Simulation summary

| compound | space group | system | theory | result |
|---|---|---|---|---|
| Ba2TiVS6 | P-3m1 | - | r2SCAN meta-GGA | hole eff. mass (ab plane) 2.0 mₑ; c-axis hole effective mass 0.62 mₑ |
| CsTbZnTeSe2 | Cmcm | - | r2SCAN+rVV10 | conduction-band effective mass 0.58 mₑ |
| Na3PaSn2Se6 | C2/m | - | r2SCAN+rVV10 | average net Bader charge per Na atom 0.86 e; average net Bader charge per Pa atom 2.14 e; average net Bader charge per Sn atom 0.98 e; average net Bader charge per Se atom -1.11 e |
| C11H10Cu2I2N2S | P-1 | hole self-trapping | r2SCAN+rVV10 | energy gain upon self-trapping 0.12 eV; energy level above the valence band maximum 0.29 eV; distortion energy E_dist 0.17 eV |